First-principles data

Formula, Space group, System, Functional, Remark, Result
Zr₄Pd₇Ga₆, Im-3m, -, r²SCAN, -, unscreened plasma energy of free electrons 2.45 eV; lowest plasmon 14.62 eV; sunlight absorbed by an opaque piece 44 %; daylight through a 10 nm film 27 %; mean interband ε2 from 800 to 2500 nm 46
Ga₃AlN₄, P-43m, point defect Nᵢ, r2SCAN with HSE06 band edges, further charges may be stable, zero phonon line (hole capture at charge 0) 2.36 eV; relaxation energy (hole capture at charge 0) 1.48 eV; mean phonon energy (hole capture at charge 0) 67 meV; classical barrier to nonradiative capture (hole capture at charge 0) 0.13 eV; emission peak if radiative (hole capture at charge 0) 0.88 eV; emission width at 300 K (hole capture at charge 0) 0.80 eV
EuTl₂, P6₃/mmc, -, r²SCAN, without LO-TO splitting, highest zone-center phonon 111 cm⁻¹
MgTaN2, R-3m, -, BEEF-vdW, -, volume 11 Å³ per atom
Ba2NiPd3Sb4, P-4m2, -, r²SCAN, -, width of hyperbolic range 0.00 eV; mean interband ε2 from 800 to 2500 nm 26
Hf₂Co₃Ni₄, C2/m, "double counting: fixed, kelvin: 600", "r2SCAN+DMFT at 600 K with a fixed double counting, paramagnetic", -, paramagnet's gap by DMFT 0.0 eV; paramagnet's largest lasting local moment along one axis by DMFT 0.40 μB
Zr2N2Se, P63/mmc, at 8 GPa, GGA-PBEsol, -, lowest optical phonon at the zone centre (negative if imaginary) 84.30 cm⁻¹
Zr₂Pd₃Cu₂, C2/m, -, r²SCAN, -, shear modulus 54.4 GPa; Young's modulus 147 GPa; Poisson ratio 0.35; density 9.46 g/cm³; hydrostatic bulk modulus 158 GPa; universal anisotropy index 1.7